DFT results

Formula & Space group & Case & Theory & Remark & Result \\
\hline
Na2NpO6Pb & P21/c, monoclinic & - & DFT (r2SCAN) & - & mean atoms-in-molecules (AIM) charge on Na 0.89 e; mean atoms-in-molecules (AIM) charge on Pb 2.18 e; mean atoms-in-molecules (AIM) charge on Np 2.82 e; mean atoms-in-molecules (AIM) charge on O -1.13 e \\
interfacial Al_Si in the abrupt model of SiO2 on Si(110) & - & 0.8·10¹⁴ at./cm² & DFT (r2SCAN) & an idealized interface; this method failed its lab check & energy of segregation from the silicon interior to the interface -0.71 eV \\
InMg4Y5 & P4/mmm, tetragonal & - & DFT (r2SCAN) & - & bulk modulus B 47 GPa \\
Ga4RhRu2Y & R-3m, rhombohedral & - & DFT (r2SCAN) & - & density of states at the Fermi energy 0.42 per eV per atom \\
B2IrN2RhY2 & P-4m2, tetragonal & - & DFT (r2SCAN) & - & lightness (L*) 69; a* -1; colour coordinate b* 8; chroma C* 8 \\
Cs2F5Sc & P4/mmm, tetragonal & - & DFT (r2SCAN) & - & NN Sc–F separation 1.99 angstrom; NN Cs–F separation 3.16 angstrom \\
CuHfNiPt & I-4m2, tetragonal & - & DFT (r2SCAN) & - & width of the photon-energy range with hyperbolic dispersion 0.07 eV; average interband ε₂ between 800 and 2500 nm 15 \\
HfIr2TiY & I-4m2, tetragonal & - & DFT (r2SCAN) & - & lightness (L*) 73; a* 6; colour coordinate b* 3; chroma C* 7 \\
ordered Mg0.5Cd0.25Zn0.25O & Cm, monoclinic & ε_biax = -0.5% in the (001) plane & DFT (LDA) & - & computed min. direct gap 1.250 eV \\
Se0.44Ge0.25Sb0.17As0.14 glass & - & - & r2SCAN+rVV10 & a learned potential made the glass & mass density 4.92 g/cm³ \\
HgMg5O6 & P2/m, monoclinic & - & DFT (r2SCAN) & - & ρ 5.662 g/cm³; average nearest-neighbor distance ⟨d_NN⟩ 2.111 angstrom; a 5.313 angstrom; lattice parameter b 3.050 angstrom; c-axis length 7.567 angstrom; angle β between the conventional lattice vectors a and c 90.43 deg \\
CuPd3Pt12 & P4/mmm, tetragonal & - & DFT (r2SCAN) & - & enthalpy of formation -0.1 eV/atom \\
Ge2PtS2Te & P3m1, trigonal & - & hybrid DFT (HSE06) & - & V/N 20 Å^3/atom \\
AsSiTi & P4/nmm, tetragonal & - & DFT (r2SCAN) & - & average Bader volume per Ti atom 9.8 Å^3; average Bader volume per Si atom 16.5 Å^3; average Bader volume per As atom 20.8 Å^3 \\
cubic perovskite CaO3Ti (110) & - & - & DFT (r2SCAN) & - & surface ionization potential 6.5 eV \\
CrN4Zn3 & Pmn21, orthorhombic & at a temperature of 300 K & DFT (r2SCAN) & - & lattice thermal conductivity κ_L of an individual 100 nm crystallite along the a axis 8.9 W/(m K); κ_L along b in a single 100 nm grain 8.0 W/(m K); c-axis κ_ph within one 100 nm crystallite 10 W/(m K) \\